Simulation summary

According to r2SCAN meta-GGA, orthorhombic ScMg2Ir2 (#65) has a hull distance of 93 meV/atom, a cohesive energy (E_coh) of 4.93 eV per atom, a N(EF) of 0.29 per eV per atom, a band-structure Sommerfeld coefficient γ_band of 3.45 mJ/(mol K²), a density ρ of 8.85 g/cm3 and a formation energy with SOC of -0.566 eV per atom.